Calculated properties

1. Sr2SeTe (R3m): SevenNet-l3i5 (machine-learned potential) cell volume V (hexagonal axes, 12 atoms) 417.3 Å³
2. InNbCl3 (R-3): r2SCAN+rVV10 unit cell volume (hexagonal axes) 2278 Å³, number of formula units Z 18
3. Bi2Te2S (R3m): MACE-MPA-0+D3(BJ) (machine-learned potential) unit cell volume (hexagonal axes) 462.3 Å³, number of formula units Z 3, volume per atom 30.82 Å³
4. Pt3Al (I4/mmm): r²SCAN unit-cell volume (8 atoms) 119.5 Å³
5. In2SeS (R3m): r2SCAN+D3(BJ) unit cell volume (hexagonal axes) 334.8 Å³, number of atoms in the cell 12
6. DyCrO3 (dysprosium chromite) (Pnma): r2SCAN+U volume of the unit cell (20 atoms) 218.2 Å³, volume per atom 10.91 Å³
7. LiNbO3-type lithium tantalate: LDA unit cell volume (hexagonal axes, Z = 6) 305.5 Å³
8. VTaC2 (P-6): GGA-PBEsol unit-cell volume 125.6 Å³, number of formula units Z 3